Within r2SCAN, CaPd₄Si₁₂ [#204] is found to have a mean Bader basin volume V_Bader of Ca of 13.9 Å^3, a mean Bader basin volume V_Bader of Pd of 20.3 Å^3 and a mean Bader basin volume V_Bader of Si of 16.4 Å^3. Within r2SCAN, Y5Nb2O12 [C2/m] is found to have a mean Bader basin volume V_Bader of Y of 12.6 Å^3, a mean Bader basin volume V_Bader of Nb of 9.3 Å^3 and a mean Bader basin volume V_Bader of O of 14.5 Å^3. CaMnOSe [Cmc21] was studied in r2SCAN, where its mean Bader basin volume V_Bader of Ca equals 13.3 Å^3, its mean Bader basin volume V_Bader of Mn equals 13.6 Å^3, its mean Bader basin volume V_Bader of O equals 16.1 Å^3 and its mean Bader basin volume V_Bader of Se equals 35.0 Å^3. IrNb₂Ti [#131] was studied in r2SCAN, where its mean Bader basin volume V_Bader of Ti equals 11.1 Å^3, its mean Bader basin volume V_Bader of Nb equals 15.2 Å^3 and its mean Bader basin volume V_Bader of Ir equals 25.1 Å^3. Pt₃ScZn₂ [#164] was studied in r2SCAN, where its mean Bader basin volume V_Bader of Sc equals 9.2 Å^3, its mean Bader basin volume V_Bader of Pt equals 20.3 Å^3 and its mean Bader basin volume V_Bader of Zn equals 10.8 Å^3. Within r2SCAN, B₆CaCo₁₂ [#166] is found to have a mean Bader basin volume V_Bader of Ca of 12.5 Å^3, a mean Bader basin volume V_Bader of Co of 10.5 Å^3 and a mean Bader basin volume V_Bader of B of 8.0 Å^3. Within r2SCAN, Al₂Pd₅Yb [#139] is found to have a mean Bader basin volume V_Bader of Yb of 14.0 Å^3, a mean Bader basin volume V_Bader of Pd of 19.9 Å^3 and a mean Bader basin volume V_Bader of Al of 5.7 Å^3. TiCuGeSi [P4/nmm] was studied in r2SCAN, where its mean Bader basin volume V_Bader of Ti equals 10.1 Å^3, its mean Bader basin volume V_Bader of Cu equals 12.3 Å^3, its mean Bader basin volume V_Bader of Ge equals 17.6 Å^3 and its mean Bader basin volume V_Bader of Si equals 16.7 Å^3.